Calculated properties

tetragonal Hf2Pd9Ga (space group P4/mmm) was studied in r2SCAN, where its mean atomic volume equals 15.4 Å³ per atom.

Within r2SCAN, orthorhombic cesium difluorophosphate (CsPO2F2) (space group Pnma) is found to have a density of states effective mass for electrons of 0.52 m_0, a Nc at 300 K of 9.5e+18 cm^-3, an energy separation between the two lowest conduction bands of 1.33 eV, an effective mass (holes) of 29 m_0, a valence-band density-of-states effective mass of 21 m_0 and an effective density of states in the valence band at 300 K of 2.5e+21 cm^-3.

Within r2SCAN+rVV10, triclinic Cd(H2PO3)2·H2O (space group P-1) is found to have an in-plane conduction-band effective mass of 1.4 m_0, a density of states effective mass for electrons of 2.6 m_0, a Nc at 300 K of 1.1e+20 cm^-3, an energy separation between the two lowest conduction bands of 0.72 eV, an effective mass (holes) of 4.2 m_0 and an intralayer hole effective mass of 4.8 m_0.

Zr3Ta2C5 (space group R-3m) was studied in r2SCAN, where its average self-force constant of Zr equals 277 N/m, its average self-force constant of Ta equals 230 N/m and its average self-force constant of C equals 225 N/m.

body-centered cubic sodium was studied in AM05 (remark: from a calculation that gave no moduli), where its c44 equals 5.8 GPa and its c66 equals 5.8 GPa. When Na (Im-3m) is measured, the C44 is 4.19 GPa (cubic, single crystal, 299 K).

TiTaCu5Pt (space group Pmm2) was studied in EAM (force field), where its mean atomic volume equals 13.5 Å³ per atom.

Within r2SCAN, hexagonal V5P3 (space group P63/mcm) is found to have a mean atomic volume of 12.4 Å³ per atom.

Within rVV10, trigonal Mo5S2Se6Te2 (space group P3m1) is found to have a mean atomic volume of 21.7 Å³ per atom.

Within r2SCAN with spin–orbit coupling, valence-band holes in pyrochlore lutetium titanate is found to have a maximum power factor divided by relaxation time at 300 K of 30 ×10¹⁰ W/(m K² s), a maximum power factor divided by relaxation time at 600 K of 49 ×10¹⁰ W/(m K² s) and a maximum power factor divided by relaxation time at 900 K of 50 ×10¹⁰ W/(m K² s).

orthorhombic MgRhSi2(010) (space group Cmcm) (17.9 Å thin film) was studied in LDA (remark: doubtful: it includes the strain energy of another functional's geometry), where its surface formation energy equals 1.32 J/m2.

hexagonal NaZn4As3 (space group P63/mmc) was studied in r2SCAN, where its E above hull equals 6 meV atom⁻¹, its atomization energy per atom equals 2.30 eV/atom and its mass density equals 5.18 g cm⁻³.

monoclinic Y4Co4Ga(010) (space group C2/m) (terminated by Y4Co4Ga over Y4Co4Ga) was studied in r2SCAN, where its displacement of surface yttrium atoms away from the middle of the slab equals 0.02 Å and its displacement of surface gallium atoms away from the middle of the slab equals 0.06 Å.